The (01-12) surface plane of 2H-CdI2 (P-3m1, No. 164) was studied in r2SCAN+rVV10, where its specific surface energy equals 0.20 J m-2.